Calculated properties

CaP3 (C2/m, no. 12) was studied in r²SCAN shifted to the HSE06 gap, where its RI (long-wavelength limit) equals 3.25, its electronic dielectric constant equals 10.6, its index of refraction at 589 nm equals 3.72, its long-wavelength refractive-index anisotropy equals 0.306, its birefringence value (Δn) at λ = 589 nm equals 0.182 and its direct absorption onset at α = 1 μm⁻¹ equals 0.96 eV.